{"compound": "Ca3AuSn3Bi2", "space_group": "P-62m, #189", "method": "r2SCAN+rVV10", "absorption of a small sphere in water (400 to 700 nm) [μm²/μm³]": 14, "absorption of a small sphere in water (700 to 1350 nm) [μm²/μm³]": 7.8}
{"compound": "Ni5AlP2", "space_group": "Immm, #71", "method": "DFT (r2SCAN)", "absorption of a small sphere in water (400 to 700 nm) [μm²/μm³]": 23, "absorption of a small sphere in water (700 to 1350 nm) [μm²/μm³]": 5.0}